crystal	space group	method	interband ε2 (0.5 eV)	interband ε2 (0.75 eV)	interband ε2 (1 eV)	interband ε2 (1.25 eV)	interband ε2 (1.5 eV)	interband ε2 (2 eV)
Ta3GeB	Cmcm	DFT (r2SCAN)	56	44	38	35	30	20